DFT results

Li2MgCl4 (space group Cmmm) by PBEsol (remark: doubtful) => hole mass (harmonic mean over directions) 1.424 m_e
rhombohedral Al1 Cd1 Sb1 Se1 (space group R3m) by HSE06+D3 => formation energy -0.46 eV/atom
triclinic C22H32S4 (space group P-1) by r²SCAN+rVV10 => elastic constant (C24) 0.5 GPa, elastic constant (C25) 0.8 GPa, elastic constant (C26) -0.4 GPa, elastic constant (C34) 1.4 GPa, elastic constant (C35) 10.6 GPa, elastic constant (C36) 2.0 GPa
monoclinic Ga2 Ge1 Na2 O6 (space group C2/m), point defect Si_Ga, in the growth limit that most favours this defect by r²SCAN with HSE06 band edges (remark: further charges may be stable) => formation energy with Fermi level in mid gap 0.51 eV
β-Ca3Al2N4, point defect Al_Ca, reduced coordinates (0, 0.1, 0.25), position 4e by r²SCAN with HSE06 band edges => zero phonon line (hole capture at charge 0) 2.87 eV, relaxation energy (hole capture at charge 0) 1.00 eV, mean phonon energy (hole capture at charge 0) 54 meV, lower bound on the Huang Rhys factor (hole capture at charge 0) 18.6, classical barrier to nonradiative capture (hole capture at charge 0) 0.88 eV, emission peak if radiative (hole capture at charge 0) 1.87 eV
RbTlUO4 (space group I4mm) by r²SCAN with spin–orbit coupling => valence spin splitting 18 meV, valence spin splitting coefficient α 0.21 eV Å, conduction spin splitting 35 meV, conduction spin splitting coefficient α 0.20 eV Å
ScSe(100)/ScAuSn(110) stack by r²SCAN+rVV10 => shortest distance across 2.74 Å, interface dipole -1.20 eV
triclinic Ag2 Br6 Mn1 Rb1 (space group P1) by r²SCAN+U+rVV10 => formation energy -0.92 eV/atom
Pm-3m BaNbO3(111) on P63mc GaN(11-20) by r²SCAN+rVV10 with HSE06 band edges (remark: this method failed a lab check: a barrier's change between two metals on one substrate) => electron barrier 1.04 eV, hole barrier 2.16 eV
tetragonal In1 K2 Se4 Tl1 (space group I-4) by r²SCAN with spin–orbit coupling => valence spin splitting 6 meV, valence spin splitting coefficient α 0.13 eV Å, conduction spin splitting 0.00 meV
monoclinic Eu1 F8 Y2 (space group Cm) by r2SCAN => nearest neighbours (Y–F) 2.23 Å, nearest neighbours (Eu–F) 2.55 Å
monoclinic B3 Ir2 (space group C2/m) by r2SCAN => states at the Fermi level per eV per atom of its element (Ir 5d) 0.44, states at the Fermi level per eV per atom of its element (B 2p) 0.16
orthorhombic F6 Rh1 Sr1 Tl1 (space group Imma) by r²SCAN shifted to the HSE06 gap => refractive index at long wavelengths 1.67, electronic permittivity 2.80, refractive index at 589 nm 1.70, birefringence at long wavelengths 0.019, birefringence at 589 nm 0.041, Abbe number 29
D019 Fe3Ge (space group P63/mmc) by r2SCAN => bulk modulus 143 GPa
La3Sc (space group I4/mmm) by r2SCAN => permittivity at 633 nm (ε1) -16, permittivity at 633 nm (ε2) 23
rhombohedral Br3 Cs1 Tl1 (space group R-3) by r²SCAN+rVV10 => calculated least direct gap 1.26 eV, calculated band gap with spin-orbit coupling 0.69 eV